DFT results

Calculations on CaMoB4 (P6/mmm) with r2SCAN+rVV10 yield a volume of 10 Å³/atom. Calculations on Hf2ZrCu (P4/mmm) with r²SCAN yield an interband ε2 (0.5 eV) of 83, an interband ε2 (0.75 eV) of 55, an interband ε2 (1 eV) of 50, an interband ε2 (1.25 eV) of 39, an interband ε2 (1.5 eV) of 31 and an interband ε2 (2 eV) of 22. With r²SCAN, we obtain for Y4Pt2Zn5 (P2/m) a calculated band gap of 0.0 eV. With r2SCAN+rVV10, we obtain for Li(H2SeO3)(HSeO3) (Pc) a cohesive energy of 3.73 eV per atom. With r2SCAN+SOC, we obtain for CaZnSi (P63/mmc) (remark: The undoped crystal's own electrons and holes change the coefficient by 10 μV/K or more up to 10²⁰ per cm³ at 300 K, up to 10²⁰ at 600 K and up to 10²⁰ at 900 K, and the second set's often at heavier doping and lower temperature too. Those values, of which some even have their sign reversed, hang on the overlap, and on giving electrons and holes the same relaxation time. r2SCAN can close a real gap. HSE06 gives these bands no gap) a undoped Seebeck coefficient with scattering by density of states (300 K) of 76 μV/K, a undoped Seebeck coefficient with scattering by density of states (600 K) of 88 μV/K and a undoped Seebeck coefficient with scattering by density of states (900 K) of 72 μV/K. Calculations on Ni2Pd (I4/mmm) with r²SCAN yield a magnetisation of 0.59 T and a spin polarisation at Fermi level of -69 %. With LDA, we obtain for Sc3Te4 (C2/m) a density of states within about 0.2 eV of the Fermi level of 0.546 states/eV per atom. With r²SCAN, we obtain for Y4NiSn8 (Pmm2) an interband ε2 (3 eV) of 16 and an interband ε2 (5 eV) of 8.3. With r2SCAN+U, we obtain for CsNiTiOF5 (Imma) an energy above hull of 22 meV/atom and a density of 4.24 g/cm³. Calculations on Gd4N2S3 (C2/m) with r2SCAN shifted to the HSE06 gap yield a refractive index at long wavelengths of 2.45, an electronic permittivity of 6.00, a refractive index at 589 nm of 2.60, a birefringence at long wavelengths of 0.036, a birefringence at 589 nm of 0.049 and an onset of direct absorption at 1 per μm of 3.10 eV. Calculations on Ba4YCuW2O12 (P4/mmm) with HSE06+SOC yield a undoped Seebeck coefficient with scattering by density of states (900 K) of -758 μV/K. Calculations on Ba-site Rb (Rb_Ba) in BaCa2Au2 (Cmc21) (1-in-6 replacement) with HSE06 yield a density of states within about 0.4 eV of the Fermi level of 0.558 states/eV per atom. With r2SCAN+rVV10, we obtain for DyBiBr6 (C2) a volume of 35 Å³/atom. With r²SCAN, we obtain for Ta6W5Mn (Immm) an elastic constant (C11) of 330 GPa and an elastic constant (C22) of 301 GPa. With r2SCAN+U, we obtain for wesselsite (SrCuSi4O10) a site moments (Cu) of 0.74 μB. With r²SCAN, we obtain for Sc6WO12 (R-3) a vibrational free energy (50 K) of 70 meV/atom, a vibrational free energy (100 K) of 69 meV/atom, a vibrational free energy (200 K) of 62 meV/atom, a vibrational free energy (298 K) of 48 meV/atom, a vibrational free energy (600 K) of -31 meV/atom and a vibrational free energy (1000 K) of -190 meV/atom. With PBEsol, we obtain for Au2AgNiIn2 (C2) (+1% (010) biaxial strain) (remark: without LO-TO splitting) a top optical phonon of 227 cm-1. With r2SCAN+rVV10, we obtain for the (11-23) surface of In6SnBr8 (R-3) a surface energy of 0.2 J/m2. Calculations on Ba3SrMg2Te2O12 (R3m) with r²SCAN (remark: signs depend on the cell's orientation) yield a piezoelectric strain coefficient (d15) of 0.8 pC/N, a piezoelectric strain coefficient (d22) of 0.7 pC/N, a piezoelectric strain coefficient (d31) of 0.4 pC/N and a piezoelectric strain coefficient (d33) of -0.6 pC/N. With r²SCAN, we obtain for amorphous iron-niobium-boron-carbon (74 at.% Fe, 5 at.% Nb, 12 at.% B and 9 at.% C) (remark: a learned potential made the glass) a density of 7.370 g/cm³ and a formation energy of 0.096 eV/atom. With r2SCAN+U+rVV10 shifted to the HSE06 gap, we obtain for K2LiMnBr5 (Cmc21) a refractive index at long wavelengths of 1.74, an electronic permittivity of 3.04, a refractive index at 589 nm of 1.77, a birefringence at long wavelengths of 0.012, a birefringence at 589 nm of 0.013 and a Abbe number of 34. With r²SCAN, we obtain for CsKTl2F4 (P2/m) an electrons per atom (filled shells, Cs 5p) of 5.9, a band centre from the valence band top (filled shells, Cs 5p) of -6.59 eV, an electrons per atom (filled shells, K 3p) of 6.0, a band centre from the valence band top (filled shells, K 3p) of -11.89 eV, an electrons per atom (filled shells, Tl 6s) of 1.8 and a band centre from the valence band top (filled shells, Tl 6s) of -2.92 eV. With r2SCAN+rVV10, we obtain for C26H24Cl6Ga2P2 (P-1) an energy above hull of 112 meV/atom, a cohesive energy of 4.83 eV/atom and a density of 1.69 g/cm³. Calculations on the tetragonal AlGaAs2(112) [zincblende (110)]/cubic HfPdSn(110) interface with r2SCAN+rVV10 yield a work of separation of 1.78 J/m², a shortest distance across of 2.48 Å and an interface dipole of 0.15 eV.